Computed values

Calculations on CaMgSeTe (space group P2₁/m) with r2SCAN+rVV10 yield a static permittivity that screens a point charge of 14.4. Calculations on KS₂Sb (space group P2₁/c) with GGA-PBEsol yield a static permittivity that screens a point charge of 8.8.